- tetragonal SrZrO3 (space group I4/mcm), (001) surface, ending in ZrO2 over SrO, from the bulk band edges: HSE06 surface electron affinity 0.88 eV
- Cu2Al2SeS3 (space group C2), (110) surface, ending in Se over Al, from the bulk band edges: HSE06 surface electron affinity 3.38 eV
- ordered MgS0.5Te0.5(110) surface (space group I-42d), 6.4 Å thick layer: MS1 surface electron affinity 2.73 eV
- AcFBrI (space group R3m), sheet, 3 layers: optB86b-vdW (remark: doubtful) surface electron affinity 3.19 eV
- Sn3Ge4 (tin germanide) (space group C2/m), (001) surface, 12.8 Å layer with hydrogen surface passivation: HSE06 surface electron affinity 3.74 eV
- ordered Sn0.125Ge0.875Te(11-20) surface (space group R3m), SnGe3Te4-terminated, with Ge4Te4 beneath, from the bulk band edges: r²SCAN+rVV10 surface electron affinity 4.11 eV
- YCu2O4 (yttrium copper oxide) (space group I41/a), (101) surface, O-terminated, with YO beneath, from the bulk band edges: r²SCAN surface electron affinity 4.51 eV
- CdHg4SSe4(010) surface (space group Imm2), 8.6 Å thick layer: r²SCAN surface electron affinity 4.70 eV
- BaSnO2 (barium tin oxide) (space group P21/c), (010) surface, BaSnO-terminated, with O beneath, from the bulk band edges: r²SCAN surface electron affinity 1.77 eV
- AgSn2(PO4)3 (space group R-3c), (10-14) surface, ending in O over O and Sn, from the bulk band edges: HSE06 surface electron affinity 3.99 eV
- Na2AgAs (sodium silver arsenide) (space group Cmcm), (100) surface, Na-terminated, with AgAs beneath, from the bulk band edges: HSE06 surface electron affinity 1.75 eV
- hexagonal perovskite Ba3LaRu2O9(10-10) surface, terminated by half a layer of Ba2La2, with O beneath, from the bulk band edges: r²SCAN surface electron affinity 1.63 eV
- NbVO4 (niobium vanadium oxide) (space group I41md), (100) surface, O-terminated, with NbVO2 beneath, from the bulk band edges: HSE06 surface electron affinity 4.63 eV
- ZnFeIrO6 (zinc iron iridium oxide) (space group P-31c), (0001) surface, terminated by half a layer of Zn, with 3 O beneath, from the bulk band edges: HSE06 surface electron affinity 5.90 eV
- BaRuO4 (barium ruthenium oxide) (space group P21/c), (011) surface, O-terminated, with O and BaRu beneath, from the bulk band edges: r²SCAN surface electron affinity 4.07 eV
- BaSn3O4 (barium tin oxide) (space group P-62c), (21-30) surface, terminated by Sn (out of Sn2O2), with Sn and BaO beneath, from the bulk band edges: HSE06 surface electron affinity 2.05 eV